Computed values

Compound & Symmetry & Method & Result \\
\hline
monoclinic YGaMoO6 & P2_1/c, no. 14 & DFT (r2SCAN) & conventional cell volume 538.6 Å³; number of formula units Z 4 \\
MAX-phase Ti2GeC & - & vdW-DF3-opt2 & conventional cell volume 105.5 Å³; number of formula units Z 2; volume per atom 13.19 Å³ \\
tetragonal Na3ScF2Cl4 & I4/mmm, no. 139 & DFT (r2SCAN) & conventional cell volume (Z = 2) 595.9 Å³ \\
trigonal Cd6Se5Te & P-3m1, no. 164 & DFT-PBEsol & conventional cell volume 277.6 Å³; number of formula units Z 1; volume per atom 23.14 Å³ \\